| compound | space group | method | result |
|---|---|---|---|
| Ba₂Eu₂Cu₂Ti₂O₁₁ | P4/mmm, No. 123 | r2SCAN+U | volume of the conventional unit cell 238.8 Å³; number of formula units Z 1 |
| RaPb₂Sb₂ | R3̄m, No. 166 | r2SCAN+rVV10 | volume of the conventional unit cell (hexagonal axes, 15 atoms) 562.4 Å³ |
| RhPt₂Al₃ | P4/mmm, No. 123 | r²SCAN | volume of the conventional unit cell (Z = 1) 84.11 Å³ |
| LuVO4 | Cmcm | GGA-PBEsol | unit-cell volume (24 atoms) 341.0 Å³ |